DFT results

## KCaPt₂P₂ [P6̄m2]
GGA-PBE results
total magnetic moment per formula unit: 0.00 μB

## DyCsSe₂ [R3̄m]
GGA-PBEsol results
remark: other calculations of this phase find no net moment
total magnetic moment per formula unit: 5.0 μB

## Ca₂NiO₃Br [P4/nmm]
r²SCAN+D3(BJ) results
total magnetic moment per formula unit: 1.00 μB

## K₄MnPtF₁₂ [R3̄m]
PBE+U results
remark: another spin order may be lower
total magnetic moment per formula unit: 3.00 μB

## BaNpTcO₆ [P312]
r²SCAN+U results
total magnetic moment per formula unit: 0.00 μB

## Cu₈GeSe₆ [Pmn2₁]
HSE results
total magnetic moment per formula unit: 0.00 μB

## bismuth ferrite [Pm]
HSE results
remark: not the ground state
total magnetic moment per formula unit: 5.0 μB

## LiAsCr4O8 [I-4m2]
vdW-DF results
total magnetic moment per formula unit: 0.00 μB

## ScIrSi₂ [Pnma]
r²SCAN results
total magnetic moment per formula unit: 0.00 μB

## NaNiO2 [Pmmn]
r²SCAN results
total magnetic moment per formula unit: 0.00 μB

## silicon pyrophosphate [P2₁/c]
r²SCAN results
total magnetic moment per formula unit: 0.00 μB

## NbSbS₂ [P6₃/mmc]
vdW-DF-cx results
total magnetic moment per formula unit: 0.00 μB

## CoTe2O5 [Pnma]
r²SCAN+U results
total magnetic moment per formula unit: 0.00 μB

## Ba₂MnFeF₈ [P2₁/m]
r²SCAN results
remark: another spin order may be lower
total magnetic moment per formula unit: 1.00 μB

## Ag₂Al₆AsP₃S₄ [P2/m]
r²SCAN results
total magnetic moment per formula unit: 0.00 μB

## LiMg4Zn2AlTe8 [I-4m2]
r²SCAN results
total magnetic moment per formula unit: 0.00 μB

## Mg₂SbI [R3̄m]
r²SCAN+rVV10 results
total magnetic moment per formula unit: 0.00 μB

## Ti₃PtCo₂ [P4/mmm]
MVS results
total magnetic moment per formula unit: 1.79 μB

## thorium nitride bromide [P4/nmm]
r²SCAN+rVV10 results
total magnetic moment per formula unit: 0.00 μB

## KDy2NiO5 [C2/m]
r²SCAN+U results
remark: 4f moments left out
total magnetic moment per formula unit: 1.00 μB

## CuVO₃ [Im3̄]
r²SCAN results
total magnetic moment per formula unit: 0.00 μB

## Cs₂RbRuF₆ [I4/m]
v2-sregTM results
remark: another spin order may be lower
total magnetic moment per formula unit: 1.0 μB

## Fe₂AlB₂ [Cmmm]
AM05 results
total magnetic moment per formula unit: 2.33 μB

## Co₇Ag [Fm3̄m]
BEEF-vdW results
remark: another spin order may be lower
total magnetic moment per formula unit: 11.99 μB